Q: What does PBEsol, quasi-harmonic to first order, at constant pressure give for antiperovskite Sm3SnC?
A: The heat capacity at constant pressure at 300 K by PBEsol is 118.5 J/(mol K).

Q: What does PBEsol, quasi-harmonic to first order, at constant pressure give for Ba2ClF3 (space group #129)?
A: The heat capacity at constant pressure at 300 K by PBEsol is 145.8 J/(mol K).

Q: What does PBEsol, quasi-harmonic to first order, at constant pressure give for CeRuC2 (cerium ruthenium carbide) (space group #63)?
A: The heat capacity at constant pressure at 300 K by PBEsol is 79.6 J/(mol K).

Task: estimate the PBEsol, quasi-harmonic to first order, at constant pressure, with the electrons' part, if any result for Zr3Nb2Sn3B (zirconium niobium tin boride) (space group #193).
Answer: heat capacity at constant pressure at 300 K by PBEsol 208.8 J/(mol K)

Q: What does PBEsol, quasi-harmonic to first order, at constant pressure give for Sm2SbN (space group #129)?
A: The heat capacity at constant pressure at 300 K by PBEsol is 92.4 J/(mol K).

Task: estimate the PBEsol, quasi-harmonic to first order, at constant pressure, with the electrons' part, if any result for intermetallic Li3TbBi2 (space group #164).
Answer: heat capacity at constant pressure at 300 K by PBEsol 141.6 J/(mol K)

Q: What does PBEsol, quasi-harmonic to first order, at constant pressure, with the electrons' part, if any give for YBS3 (space group #33)?
A: The heat capacity at constant pressure at 300 K by PBEsol is 103.0 J/(mol K).

Task: estimate the PBEsol, quasi-harmonic to first order, at constant pressure, with the electrons' part, if any result for LaHfP2 (lanthanum hafnium phosphide) (space group #166).
Answer: heat capacity at constant pressure at 300 K by PBEsol 93.2 J/(mol K)

Task: estimate the PBEsol, quasi-harmonic to first order, at constant pressure result for PaAs (protactinium arsenide) (space group #225).
Answer: heat capacity at constant pressure at 300 K by PBEsol 50.0 J/(mol K)

Q: What does PBEsol, quasi-harmonic to first order, at constant pressure, with the electrons' part, if any give for AlSiCN (space group #156)?
A: The heat capacity at constant pressure at 300 K by PBEsol is 58.4 J/(mol K).

Task: estimate the PBEsol, quasi-harmonic to first order, at constant pressure, with the electrons' part, if any result for HgIn3Sb3Te (space group R3m).
Answer: heat capacity at constant pressure at 300 K by PBEsol 195.2 J/(mol K)

Q: What does PBEsol, quasi-harmonic to first order, at constant pressure give for TiP-type ZrAs (space group P63/mmc)?
A: The heat capacity at constant pressure at 300 K by PBEsol is 47.6 J/(mol K).

Q: What does PBEsol, quasi-harmonic to first order, at constant pressure, with the electrons' part, if any give for Y6NiI10 (yttrium nickel iodide) (space group #2)?
A: The heat capacity at constant pressure at 300 K by PBEsol is 422 J/(mol K).

Task: estimate the PBEsol, quasi-harmonic to first order, at constant pressure result for Ta3BN (space group Pnma).
Answer: heat capacity at constant pressure at 300 K by PBEsol 102.0 J/(mol K)

Task: estimate the PBEsol, quasi-harmonic to first order, at constant pressure result for RhTe2 (rhodium telluride) (space group #58).
Answer: heat capacity at constant pressure at 300 K by PBEsol 74.1 J/(mol K)

Q: What does PBEsol, quasi-harmonic to first order, at constant pressure, with the electrons' part, if any give for zinc-blende CdSe (space group F-43m)?
A: The heat capacity at constant pressure at 300 K by PBEsol is 48.2 J/(mol K).
Measurements on CdSe (P63mc) find a heat capacity of 49.58 J/(mol K) (single crystal, 300 K).

Task: estimate the PBEsol, quasi-harmonic to first order, at constant pressure, with the electrons' part, if any result for NiSi2P3 (space group #8).
Answer: heat capacity at constant pressure at 300 K by PBEsol 124.2 J/(mol K)

Q: What does PBEsol, quasi-harmonic to first order, at constant pressure give for ZrAuAl (space group F-43m)?
A: The heat capacity at constant pressure at 300 K by PBEsol is 70.2 J/(mol K).

Task: estimate the PBEsol, quasi-harmonic to first order, at constant pressure, with the electrons' part, if any result for BaRhP (space group P213).
Answer: heat capacity at constant pressure at 300 K by PBEsol 70.8 J/(mol K)

Q: What does PBEsol, quasi-harmonic to first order, at constant pressure give for Th3Si2 (thorium silicide) (space group #127)?
A: The heat capacity at constant pressure at 300 K by PBEsol is 121.5 J/(mol K).

Q: What does PBEsol, quasi-harmonic to first order, at constant pressure, with the electrons' part, if any give for intermetallic Th3RuPt2Al3 (space group #189)?
A: The heat capacity at constant pressure at 300 K by PBEsol is 220.5 J/(mol K).

Task: estimate the PBEsol, quasi-harmonic to first order, at constant pressure result for Li4Mg3HgAs4 (lithium magnesium mercury arsenide) (space group #215).
Answer: heat capacity at constant pressure at 300 K by PBEsol 278 J/(mol K)

Task: estimate the PBEsol, quasi-harmonic to first order, at constant pressure, with the electrons' part, if any result for LiLuO2 (lithium lutetium oxide) (space group #62).
Answer: heat capacity at constant pressure at 300 K by PBEsol 79.6 J/(mol K)

Task: estimate the PBEsol, quasi-harmonic to first order, at constant pressure result for Li5CuS3 (lithium copper sulfide) (space group #156).
Answer: heat capacity at constant pressure at 300 K by PBEsol 198.0 J/(mol K)